Simulation summary

Ag3 Sn1 Sr2 Zn4 (#115) | r²SCAN | energy above hull (E_hull): 80 meV per atom | energy of cohesion: 2.39 eV/atom | density of states at the Fermi level: 0.51 per eV per atom | unenhanced Sommerfeld coefficient γ: 11.9 mJ/(mol K²) | crystallographic density D_x: 6.60 g/cm3 | heat of formation with spin-orbit effects included: -0.256 eV/atom
Lu2GeO5 (P21/c) | r²SCAN | phonon entropy S_ph(50 K): 12.8 J/(mol K) | phonon entropy S_ph(100 K): 45.6 J/(mol K) | phonon entropy S_ph(200 K): 112.0 J/(mol K) | phonon entropy S_ph(298 K): 167.2 J/(mol K) | phonon entropy S_ph(600 K): 287.2 J/(mol K) | phonon entropy S_ph(1000 K): 384.0 J/(mol K)
Ga1 Ge1 Mo1 (#43) | r²SCAN | energy above hull (E_hull): 31 meV per atom | energy of cohesion: 4.25 eV/atom | density of states at the Fermi level: 0.59 per eV per atom | unenhanced Sommerfeld coefficient γ: 4.14 mJ/(mol K²) | crystallographic density D_x: 8.76 g/cm3
amorphous Si51B37P12 oxide | r²SCAN+rVV10 (remark: a learned potential made the glass) | vibrational entropy S_vib at room temperature: 1.65 k_B per atom | zero-point energy: 114 meV per atom
BaPtSn3 (I4mm) | r²SCAN | phonon entropy S_ph(50 K): 38.5 J/(mol K) | phonon entropy S_ph(100 K): 98.0 J/(mol K) | phonon entropy S_ph(200 K): 176.0 J/(mol K) | phonon entropy S_ph(298 K): 224.0 J/(mol K) | phonon entropy S_ph(600 K): 310.0 J/(mol K) | phonon entropy S_ph(1000 K): 373.5 J/(mol K)
PtNiS4 (P-1) | PBEsol+DMFT | Sommerfeld parameter γ: 5.436 mJ/(mol K²)
NiCO3 (R-3c) | r²SCAN+U | phonon entropy S_ph(50 K): 2.0 J/(mol K) | phonon entropy S_ph(100 K): 12.5 J/(mol K) | phonon entropy S_ph(200 K): 42.0 J/(mol K) | phonon entropy S_ph(298 K): 68.5 J/(mol K) | phonon entropy S_ph(600 K): 131.0 J/(mol K) | phonon entropy S_ph(1000 K): 186.5 J/(mol K); vs measured: standard entropy 91.6 J/(mol K) (298 K)
TaW2B4 (Immm) | a learned potential, harmonic, on a structure that the potential relaxed and DFT didn't | upper-to-lower edge frequency ratio of the lowest phonon band gap (machine-learning potential, 1 if no gap): 2.23 | vibrational zero-point energy calculated with a machine learning force field: 75.1 meV per atom | vibrational entropy at 298 K from a machine-learning potential: 129.5 J/(mol K)
Ca1 Cu1 Rh1 Si2 (#119) | r²SCAN | energy above hull (E_hull): 68 meV per atom | energy of cohesion: 4.82 eV/atom | density of states at the Fermi level: 0.49 per eV per atom | unenhanced Sommerfeld coefficient γ: 5.75 mJ/(mol K²) | crystallographic density D_x: 5.34 g/cm3
C4 Mo1 Si3 (#25), Pm order | PBEsol+DMFT | Sommerfeld parameter γ: 8.704 mJ/(mol K²)
Co2 Sn1 Y1 (#139), on the lattice of YRh2Sn | PBEsol+DMFT | Sommerfeld parameter γ: 19.812 mJ/(mol K²)
Ca2 Ge4 Ir1 Zn3 (#115) | r²SCAN | energy above hull (E_hull): 95 meV per atom | energy of cohesion: 3.51 eV/atom | density of states at the Fermi level: 0.37 per eV per atom | unenhanced Sommerfeld coefficient γ: 8.7 mJ/(mol K²) | crystallographic density D_x: 6.76 g/cm3 | heat of formation with spin-orbit effects included: -0.382 eV/atom
Cu4 Ni2 Sr1 (#139) | r²SCAN | energy above hull (E_hull): 128 meV per atom | energy of cohesion: 3.73 eV/atom | density of states at the Fermi level: 0.54 per eV per atom | unenhanced Sommerfeld coefficient γ: 8.96 mJ/(mol K²) | crystallographic density D_x: 7.77 g/cm3
Se10 Ti5 V1 (#2) | r²SCAN | energy above hull (E_hull): 2 meV per atom | energy of cohesion: 4.64 eV/atom | density of states at the Fermi level: 0.32 per eV per atom | unenhanced Sommerfeld coefficient γ: 12.0 mJ/(mol K²) | crystallographic density D_x: 5.23 g/cm3
Hf2 Ni1 Si2 (#127) | r²SCAN | energy above hull (E_hull): 115 meV per atom | energy of cohesion: 6.13 eV/atom | density of states at the Fermi level: 0.36 per eV per atom | unenhanced Sommerfeld coefficient γ: 4.25 mJ/(mol K²) | crystallographic density D_x: 10.1 g/cm3 | heat of formation with spin-orbit effects included: -0.785 eV/atom
Cu1 Na2 Se2 (#36) | r²SCAN | energy above hull (E_hull): 56 meV per atom | energy of cohesion: 3.03 eV/atom | density of states at the Fermi level: 0.71 per eV per atom | unenhanced Sommerfeld coefficient γ: 8.40 mJ/(mol K²) | crystallographic density D_x: 4.00 g/cm3
Pt1 S2 Se2 V1 (#6) | PBEsol+DMFT | Sommerfeld parameter γ: 16.314 mJ/(mol K²)
Ag1 Cd2 Ga1 Se4 (#8), element: Ag | r²SCAN+rVV10, harmonic | high-to-low edge ratio of the lowest-lying vibrational band gap at the r2SCAN level (1 if no gap opens): 1.09 | E_ZPE (r2SCAN): 23.9 meV per atom | vibrational entropy S_vib at 298 K (r2SCAN): 345.6 J/(mol K) | average vibrational frequency of Ag (r2SCAN): 75 1/cm | r²SCAN average force constant of silver: 54 N/m
Co1 Pt3 Rh2 (#65) | PBEsol+DMFT | Sommerfeld parameter γ: 59.028 mJ/(mol K²)
Al1 Mg1 Rh2 (#123) | r²SCAN | S_298.15: 103.48 J/(mol K)
MoN (I4/mmm), on the lattice of CrN | PBEsol+DMFT | Sommerfeld parameter γ: 3.352 mJ/(mol K²)
Cr1 In2 S4 (#74) | r²SCAN | phonon entropy S_ph(50 K): 23.8 J/(mol K) | phonon entropy S_ph(100 K): 71.4 J/(mol K) | phonon entropy S_ph(200 K): 157.5 J/(mol K) | phonon entropy S_ph(298 K): 219.1 J/(mol K) | phonon entropy S_ph(600 K): 335.3 J/(mol K) | phonon entropy S_ph(1000 K): 423.5 J/(mol K)
Cl8 Co2 Rh1 (#12) | r²SCAN+U+rVV10 | energy above hull (E_hull): 38 meV per atom | density of states at the Fermi level: 0.19 per eV per atom | unenhanced Sommerfeld coefficient γ: 5.0 mJ/(mol K²) | crystallographic density D_x: 3.51 g/cm3
LaPd2Cu (Pnma) | r²SCAN | energy above hull (E_hull): 21 meV per atom | energy of cohesion: 4.65 eV/atom | density of states at the Fermi level: 0.33 per eV per atom | unenhanced Sommerfeld coefficient γ: 3.08 mJ/(mol K²) | crystallographic density D_x: 9.22 g/cm3
Fe3 Mn1 Ni1 Pt1 (#25), at 7.5 GPa | PBEsol+DMFT | Sommerfeld parameter γ: 82.68 mJ/(mol K²)
Pt1 Se1 Te1 (#11) | r²SCAN+rVV10 | energy above hull (E_hull): 19 meV per atom | energy of cohesion: 4.19 eV/atom | density of states at the Fermi level: 0.32 per eV per atom | unenhanced Sommerfeld coefficient γ: 2.25 mJ/(mol K²) | crystallographic density D_x: 9.68 g/cm3 | heat of formation with spin-orbit effects included: -0.398 eV/atom
Pa1 Rb2 Sc1 Se4 (#10) | r²SCAN+rVV10 | energy above hull (E_hull): 32 meV per atom | energy of cohesion: 4.63 eV/atom | density of states at the Fermi level: 0.38 per eV per atom | unenhanced Sommerfeld coefficient γ: 7.12 mJ/(mol K²) | crystallographic density D_x: 5.47 g/cm3 | heat of formation with spin-orbit effects included: -1.686 eV/atom
Nb1 Sn2 Ti1 (#6) | PET-MAD, harmonic, at constant volume, on a structure that the potential relaxed and DFT didn't | lattice specific heat C_v at 298 K (harmonic phonons, ML potential): 94.8 J/(mol K)
Pd2 Pt1 Se3 Te3 (#146) | PBEsol+DMFT | Sommerfeld parameter γ: 9.432 mJ/(mol K²)
Te3 Ti2 (#12) | r²SCAN | energy above hull (E_hull): 24 meV per atom | energy of cohesion: 4.07 eV/atom | density of states at the Fermi level: 0.48 per eV per atom | unenhanced Sommerfeld coefficient γ: 5.60 mJ/(mol K²) | crystallographic density D_x: 6.19 g/cm3 | heat of formation with spin-orbit effects included: -0.828 eV/atom
Al2 C2 Sr1 (#164) | r²SCAN | S_298.15: 83.85 J/(mol K)
Ag8 Zn1 (#139) | r²SCAN | energy above hull (E_hull): 34 meV per atom | energy of cohesion: 2.69 eV/atom | density of states at the Fermi level: 0.26 per eV per atom | unenhanced Sommerfeld coefficient γ: 5.58 mJ/(mol K²) | crystallographic density D_x: 10.08 g/cm3